Calculated properties

r2SCAN meta-GGA gives orthorhombic B4 Mn2 Ta1(112) in Immm (B-terminated, with MnB beneath) a work function of 4.65 eV. r2SCAN meta-GGA predicts that rhombohedral Au3 Mg4 Pd1(10-11) in R-3m (Mg-terminated, with Au, Mg and Pd beneath) has a work function of 3.59 eV. r2SCAN meta-GGA gives trigonal C1 Ge2 Ti6(10-11) in P-3m1 a work function of 4.05 eV. r2SCAN meta-GGA gives rhombohedral Co3 Y1(0001) in R-3m (Co-terminated, with Y beneath) a work function of 3.19 eV. r2SCAN meta-GGA gives orthorhombic Sr1 Zn2(110) in Imma (terminated by a half layer of Sr, with Zn beneath) a work function of 2.85 eV. r2SCAN meta-GGA gives tetragonal Al10 Ca1 Cr2(210) in P4/nmm (CrAl3-terminated, with 2 Ca beneath) a work function of 3.67 eV. r²SCAN+rVV10 gives orthorhombic Bi1 La1 Sn1(131) in Cmcm a work function of 3.77 eV. r2SCAN meta-GGA predicts that tetragonal Ge2 Ni2 Sr1(103) in I4/mmm (non-spin-polarized) has a work function of 3.52 eV. rev-vdW-DF2 predicts that tetragonal P1 Sc1 Ti1(100) in P4/nmm (film thickness 13.0 Å) has a work function of 3.92 eV. r2SCAN meta-GGA predicts that rhombohedral Al1 Os1 Ru6 Zr6(10-10) in R-3 has a work function of 3.91 eV. GGA-PBEsol predicts that tetragonal Cd4 Fe1 O1 Se4(100) in I-4 (film thickness 18.1 Å) has a work function of 4.76 eV. GGA-PBEsol predicts that hexagonal Al1 Mg1 Y1(11-28) in P6_3/mmc has a work function of 3.57 eV. GGA-PBEsol predicts that cubic Au1 Bi1 Te1(001) in P2_13 (film thickness 10.3 Å) has a work function of 4.33 eV. optB86b-vdW gives tetragonal Ge2 La1 Ni1 Pd1(100) in P4/nmm (film thickness 8.4 Å) a work function of 4.07 eV. r2SCAN meta-GGA predicts that the (100) surface of Ag4CuF5 in I4/m (ending in F over Ag) has a work function of 6.15 eV. r2SCAN meta-GGA predicts that tetragonal Cr3 Ga1 N1(001) in P-4m2 (Cr-terminated, with N beneath) has a work function of 4.20 eV. vdW-DF-cx gives tetragonal Au1 Ni3 Zn2(110) in P4/mmm (film thickness 7.9 Å) (remark: doubtful) a work function of 4.75 eV. r2SCAN meta-GGA predicts that tetragonal Pt8 Re1(100) in I4/mmm has a work function of 5.37 eV. r²SCAN+rVV10 predicts that Chevrel-phase Mo3Se4(2-1-13) has a work function of 5.40 eV. r2SCAN meta-GGA predicts that the (110) surface of Ta2WMo3N4 in P4mm (8.5 Å film) has a work function of 3.66 eV. r2SCAN meta-GGA gives tetragonal As1 La2 O2 P1 Pd2(101) in P4mm (La-terminated, with PdO and P beneath) a work function of 2.77 eV. r2SCAN meta-GGA gives A15 Ti3Ir(100) (terminated by a half layer of Ti2Ir, with Ti beneath) a work function of 3.83 eV. HSE06 hybrid DFT predicts that tetragonal As2 Fe1 Rh1 Sr1(100) in I-4m2 (film thickness 6.0 Å) (remark: doubtful) has a work function of 3.67 eV. r2SCAN meta-GGA gives the (10-14) surface of AgMn3Cr8S16 in R3m (ending in 4 S over 4 Cr, 4 S and 2 Mn) a work function of 5.71 eV. r2SCAN meta-GGA predicts that the (01-18) surface of YRh4Ga2Al in R-3m (ending in Rh over YRh2Ga2Al) has a work function of 4.18 eV. r2SCAN meta-GGA gives orthorhombic Cu1 Si1 Ti1(001) in Pnma (Cu-terminated, with Si beneath) a work function of 4.53 eV. HSE06 hybrid DFT predicts that the (010) surface of Sr2MgPt2Sn3 in Cm (8.8 Å film) has a work function of 3.71 eV. r2SCAN meta-GGA gives tetragonal Pd5 S1 Sc1(001) in P4/mmm (terminated by a half layer of S, with 2 Pd beneath) a work function of 5.34 eV. r2SCAN meta-GGA predicts that rhombohedral La1 Mg9 Sr2(10-11) in R-3m (Sr-terminated, with Mg beneath) has a work function of 2.88 eV. r2SCAN meta-GGA predicts that the (111) surface of Sr2Pd2Ge in Fdd2 (ending in half a plane of SrPd over Sr) has a work function of 2.59 eV. r2SCAN meta-GGA predicts that the (100) surface of Y2Al in Pnma (ending in half a plane of Y over Y) has a work function of 2.66 eV. r2SCAN meta-GGA gives hexagonal Al1 B6 Nb2(11-22) in P6/mmm a work function of 4.56 eV.